First-principles data

Q: What does rigid-ion Morse (force field) give for Sr2ZrSnO6 in C2/m?
A: The unit cell volume is 274.9 Å³, the number of formula units Z is 2 and the volume per atom is 13.74 Å³.

Task: estimate the r²SCAN result for Ga7Ge2 in P-1.
Answer: conventional cell volume (72 atoms) 1450 Å³

Task: estimate the PBEsol result for BaCaZr2O6 in Amm2.
Answer: cell volume V (20 atoms) 283.3 Å³

Q: What does r²SCAN give for Hg2SeTe in P3m1?
A: The unit cell volume is 130.6 Å³ and the number of formula units Z is 1.

Q: What does r²SCAN give for TaW2Pt2 in P4/mmm?
A: The unit cell volume (10 atoms) is 160.6 Å³ and the volume per atom is 16.06 Å³.

Task: estimate the PET-OMat-S (machine-learned potential) result for Fe3Co4Ni2Sn3 in P-3m1.
Answer: unit cell volume (Z = 1) 161.5 Å³

Q: What does r2SCAN+rVV10 give for TiAu2 in I4/mmm?
A: The unit-cell volume (6 atoms) is 99.87 Å³ and the volume per atom is 16.64 Å³.

Q: What does r2SCAN+rVV10 give for TaWC in P3m1?
A: The volume of the unit cell is 39.01 Å³, the number of formula units Z is 1 and the volume per atom is 13.00 Å³.

Task: estimate the SevenNet-l3i5+D3(BJ) (machine-learned potential) result for BeZnSeTe in R3m.
Answer: conventional cell volume (hexagonal axes, Z = 6) 539.4 Å³

Q: What does r2SCAN+rVV10 give for K2AuSb in Cmcm?
A: The unit cell volume is 525.6 Å³ and the number of formula units Z is 4.

Q: What does LDA give for Pd5CuSn6 in P-3m1?
A: The unit cell volume (12 atoms) is 228.3 Å³ and the volume per atom is 19.03 Å³.

Q: What does PBEsol give for CsRbAsBr5 in Imm2?
A: The unit cell volume is 592.8 Å³ and the number of formula units Z is 2.

Q: What does LDA give for ZrSi in Cmmm?
A: The conventional cell volume (Z = 2) is 68.85 Å³.

Q: What does r²SCAN give for Ag3InGa2 in Pmmn?
A: The unit cell volume is 218.9 Å³ and the number of formula units Z is 2.

Task: estimate the PBEsol result for Sc2ZrN3 in Immm.
Answer: volume of the unit cell (12 atoms) 136.0 Å³

Q: What does AM05 give for Cd2STe in Pmc21?
A: The unit cell volume is 237.3 Å³ and the number of formula units Z is 2.